First-principles data

Task: estimate the r²SCAN+rVV10 result for I4/mcm Pt3Ge(112) on Fm-3m Co2FeAl(110).
Answer: W_sep 4.02 J/m2, shortest nearest-neighbor distance across the interface 2.41 Å and work function difference (Pt3Ge minus Co2FeAl) 0.17 eV